First-principles data

r²SCAN+rVV10 with HSE06 band edges gives Re(0001) on top of BaO-ended BaZrO3(001) (remark: the interface didn't stay intact) an n-type Schottky barrier height of 1.41 eV.
r²SCAN with HSE06 band edges gives Zr3Au on Ge(100) (remark: this method failed its lab check) an n-type Schottky barrier height of 0.31 eV and a p-type Schottky barrier height of 0.34 eV.
r²SCAN+rVV10 with HSE06 band edges predicts that Pm-3m LaZn(100) on Fm-3m NaH(100), fit 2 (remark: this method failed a lab check: a barrier's change between two metals on one substrate) has an n-type Schottky barrier height of 1.38 eV and a p-type Schottky barrier height of 3.52 eV.
r²SCAN with HSE06 band edges predicts that AuGa on Si(111) (remark: this method failed its lab check) has an n-type Schottky barrier height of 0.75 eV and a p-type Schottky barrier height of 0.37 eV.
r²SCAN+rVV10 with HSE06 band edges predicts that the Gd2BiO2(103)/ZnTe(110) interface (remark: this method failed a lab check: a barrier's change between two metals on one substrate; 4f levels left out) has an n-type Schottky barrier height of 1.45 eV and a p-type Schottky barrier height of 0.59 eV.
r²SCAN+rVV10 with HSE06 band edges predicts that the ZrRu(110)/BaSrTi2O6(100) [perovskite (110)] interface (remark: this method failed a lab check: a barrier's change between two metals on one substrate) has an n-type Schottky barrier height of 0.10 eV and a p-type Schottky barrier height of 3.21 eV.
r²SCAN with HSE06 band edges gives CoSi2 on CdTe(001) (remark: this method failed a lab check: a barrier's change between two contacts on one III–V crystal; this method failed a lab check: a barrier's change between two nitrides or other such compounds on Si or Ge) an n-type Schottky barrier height of 0.681 eV and a p-type Schottky barrier height of 0.562 eV.
r²SCAN+rVV10 with HSE06 band edges gives the LuPd(111)/K2SiF6(111) interface (remark: this method failed a lab check: a barrier's change between two metals on one substrate) an n-type Schottky barrier height of 3.08 eV and a p-type Schottky barrier height of 7.13 eV.
r²SCAN with HSE06 band edges predicts that Hf5Si3 on 4H-SiC(000-1) (remark: this method failed its lab check) has an n-type Schottky barrier height of 0.83 eV and a p-type Schottky barrier height of 2.31 eV.
r²SCAN with HSE06 band edges gives Lu3Si5 on Ga2AsP(001) (remark: this method failed a lab check: a barrier's change between two contacts on one III–V crystal; this method failed a lab check: a barrier's change between two nitrides or other such compounds on Si or Ge) an n-type Schottky barrier height of 1.07 eV and a p-type Schottky barrier height of 0.739 eV.
r²SCAN+rVV10 with HSE06 band edges gives the ML PtS2/TiN(110) interface (remark: the sheet didn't stay whole; this method failed a lab check: a barrier's change between two contacts, against spectra) an n-type Schottky barrier height of 1.12 eV and a p-type Schottky barrier height of 1.53 eV.
r²SCAN with HSE06 band edges predicts that YNi3 on AlN(000-1) (remark: this method failed its lab check) has an n-type Schottky barrier height of 2.62 eV and a p-type Schottky barrier height of 2.98 eV.
r²SCAN+rVV10 with HSE06 band edges predicts that the Ta2B(101)/CuGaSe2(110) interface (remark: this method failed a lab check: a barrier's change between two metals on one substrate) has an n-type Schottky barrier height of 0.363 eV and a p-type Schottky barrier height of 1.00 eV.
r²SCAN with HSE06 band edges gives Nb2AlC on AlGaN2(0001) (remark: this method failed its lab check) an n-type Schottky barrier height of 2.48 eV and a p-type Schottky barrier height of 1.71 eV.
HSE06 gives NiSi(010)/Si(001) contact with Al dopant atoms on interfacial Si sites (1.69×10¹⁴ cm⁻²) (remark: an idealized interface; the same calculation in r2SCAN failed its lab check) an n-type Schottky barrier ΦBn of 0.71 eV and a p-type Schottky barrier height of 0.44 eV.
r²SCAN+rVV10 with HSE06 band edges predicts that Fd-3m LiGa(100) on Pn-3m SiC2N4(100) (remark: this method failed a lab check: a barrier's change between two metals on one substrate) has an n-type Schottky barrier height of 1.77 eV and a p-type Schottky barrier height of 3.79 eV.
r²SCAN+rVV10 with HSE06 band edges predicts that the Bi4Se3(0001)/TiO2(101) [I4_1/amd] interface (remark: this method failed a lab check: a barrier's change between two metals on one substrate) has an n-type Schottky barrier height of 0.23 eV and a p-type Schottky barrier height of 3.36 eV.
HSE06 predicts that Ti-for-Ni substitution at the NiGe/Ge interface, NiGe(010) ∥ Ge(001) (1.55×10¹⁴ cm⁻²) (remark: an idealized interface; the same calculation in r2SCAN failed its lab check) has an n-type Schottky barrier ΦBn of 0.64 eV and a p-type Schottky barrier height of 0.11 eV.
r²SCAN with HSE06 band edges gives ScAs on AlGaAs2(001) (remark: this method failed a lab check: a barrier's change between two contacts on one III–V crystal; this method failed a lab check: a barrier's change between two nitrides or other such compounds on Si or Ge) an n-type Schottky barrier height of 1.32 eV and a p-type Schottky barrier height of 0.42 eV.
r²SCAN+rVV10 with HSE06 band edges gives the RhSi(111)/ScAl3C3(0001) interface (remark: this method failed a lab check: a barrier's change between two metals on one substrate) an n-type Schottky barrier height of 0.63 eV and a p-type Schottky barrier height of 0.10 eV.
r²SCAN+rVV10 with HSE06 band edges gives Pnma TiSi(001) on Pm-3m ScF3(110) (remark: this method failed a lab check: a barrier's change between two metals on one substrate) an n-type Schottky barrier height of 1.62 eV and a p-type Schottky barrier height of 7.18 eV.
r²SCAN+rVV10 with HSE06 band edges predicts that the ML WSe2/Y(10-10) interface (remark: the sheet didn't stay whole; this method failed a lab check: a barrier's change between two contacts, against spectra) has an n-type Schottky barrier height of 0.949 eV and a p-type Schottky barrier height of 0.800 eV.
r²SCAN+rVV10 with HSE06 band edges predicts that monolayer PtSe2 on TaS2 (remark: this method failed a lab check: a barrier's change between two contacts, against spectra) has an n-type Schottky barrier height of 1.59 eV and a p-type Schottky barrier height of 0.152 eV.
r²SCAN+rVV10 with HSE06 band edges gives the ScB2(10-11)/SrTiO3(110) interface (remark: this method failed a lab check: a barrier's change between two metals on one substrate) an n-type Schottky barrier height of 0.0957 eV and a p-type Schottky barrier height of 3.24 eV.
r²SCAN+rVV10 with HSE06 band edges predicts that the V3Sb(110)/AlSb(110) interface (remark: this method failed a lab check: a barrier's change between two metals on one substrate) has an n-type Schottky barrier height of 0.82 eV and a p-type Schottky barrier height of 0.73 eV.
r²SCAN+rVV10 with HSE06 band edges predicts that the TiSi(001)/Ag2MoO4(111) interface (remark: this method failed a lab check: a barrier's change between two metals on one substrate) has an n-type Schottky barrier height of 1.09 eV and a p-type Schottky barrier height of 2.41 eV.
r²SCAN+rVV10 with HSE06 band edges gives the NbAs2(20-1)/HgCdTe2(001) [zincblende (100)] interface (remark: this method failed a lab check: a barrier's change between two metals on one substrate) an n-type Schottky barrier height of 0.384 eV and a p-type Schottky barrier height of 0.0489 eV.
r²SCAN+rVV10 with HSE06 band edges gives the ScAs(100)/Cs2PtC2(10-10) interface (remark: this method failed a lab check: a barrier's change between two metals on one substrate) an n-type Schottky barrier height of 1.33 eV and a p-type Schottky barrier height of 0.18 eV.
r²SCAN+rVV10 with HSE06 band edges gives the ThP(100)/Na2PtO2(010) interface (remark: this method failed a lab check: a barrier's change between two metals on one substrate) an n-type Schottky barrier height of 1.01 eV and a p-type Schottky barrier height of 2.18 eV.
r²SCAN+rVV10 with HSE06 band edges predicts that the SrHg(110)/InOF(100) interface (remark: this method failed a lab check: a barrier's change between two metals on one substrate) has an n-type Schottky barrier height of -0.65 eV and a p-type Schottky barrier height of 3.79 eV.
r²SCAN+rVV10 with HSE06 band edges gives the AuSn(10-10)/BAs(110) interface (remark: this method failed a lab check: a barrier's change between two metals on one substrate) an n-type Schottky barrier height of 1.49 eV and a p-type Schottky barrier height of 0.266 eV.
r²SCAN+rVV10 with HSE06 band edges gives the NbPd3(001)/Pr2O2S(01-11) interface (remark: this method failed a lab check: a barrier's change between two metals on one substrate; 4f levels left out) an n-type Schottky barrier height of 0.991 eV and a p-type Schottky barrier height of 2.88 eV.